Ba3H2As4O14 (space group C2/c) was studied in r²SCAN, where its formation energy relative to the convex hull equals 9 meV/atom, its cohesion energy equals 4.67 eV atom⁻¹ and its ρ equals 4.48 g/cm^3.
V2SiO4 (space group Imma, no. 74) was studied in r2SCAN+U, where its atomic volume equals 10.2 Å^3/atom.
Li4Ni3Sn3Nb2O16 (space group Cm, no. 8) was studied in r2SCAN+U, where its E_f equals -2.14 eV atom⁻¹.
Within r²SCAN, GdRh3Si2 (space group P6/mmm) is found to have a 11 component of the elastic stiffness tensor in Voigt notation of 324 GPa, a 12 component of the elastic stiffness tensor in Voigt notation of 86.5 GPa, a 13 component of the elastic stiffness tensor in Voigt notation of 126 GPa, a 33 component of the elastic stiffness tensor in Voigt notation of 382 GPa and a 44 component of the elastic stiffness tensor in Voigt notation of 97.3 GPa.
AgPbTeF (space group P4/nmm) was studied in r²SCAN (remark: doubtful), where its me* equals 0.29 m_0.
Within r2SCAN with HSE06 band edges, a film of Ca on InAs(001) (remark: this method failed a lab check: a barrier's change between two contacts on one III–V crystal; this method failed a lab check: a barrier's change between two nitrides or other such compounds on Si or Ge) is found to have an electron injection barrier of -0.82 eV and a hole injection barrier of 1.06 eV.
YAgTe2 (space group P-3m1, no. 164) was studied in PET-OMat-S (machine-learned potential), where its polycrystalline shear modulus in the Voigt-Reuss-Hill approximation equals 15.07 GPa, its Hill Young's modulus EH equals 40.78 GPa, its C11 equals 72.24 GPa, its C12 equals 31.66 GPa, its C13 equals 33.53 GPa and its C33 equals 74.51 GPa.
Within r²SCAN, YRhF6 (space group R-3, no. 148) (T/K = 600) is found to have an upper cut-off frequency enclosing 50% of the integrated spectral thermal conductivity κ(ω) for 100 nm grains of 47 cm⁻¹ and an upper cut-off frequency enclosing 90% of the integrated spectral thermal conductivity κ(ω) for 100 nm grains of 235 cm⁻¹.
Within r2SCAN shifted to the HSE06 gap, La2GdAuO6 (space group P-1) is found to have a static refractive index n(0) of 2.12, an electronic part of the relative permittivity (εel) of 4.50, an optical constant n at 589 nm of 2.18, a double refraction at long wavelengths of 0.216, a birefringence at 589 nm of 0.252 and a constringence of 25.
Within r²SCAN, Pd6AgAu5 (space group P2/m, no. 10) is found to have an absorption cross section per particle volume (C_abs/V) for a small sphere immersed in water, 400 to 700 nm of 20 μm²/μm³ and an absorption cross section per particle volume (C_abs/V) for a small sphere immersed in water, 700 to 1350 nm of 5.3 μm²/μm³.
Within r2SCAN and r2SCAN+rVV10, Ba2Mg2As3 (space group C2/m) is found to have a highest infrared-active longitudinal optical mode frequency of 306 cm⁻¹.
Within HSE06+D3, SnONH (space group R3m) is found to have a net magnetic moment μ of 0.00 μ_B/atom.